{"compound": "monoclinic niobium oxide diiodide", "space_group": "C2", "system": "p-type carriers", "method": "HSE06+SOC", "S (900 K, doping 1e+18 cm⁻³) [μV/K]": 760, "S (900 K, doping 1e+19 cm⁻³) [μV/K]": 563, "S (900 K, doping 1e+20 cm⁻³) [μV/K]": 365, "S (900 K, doping 1e+21 cm⁻³) [μV/K]": 174}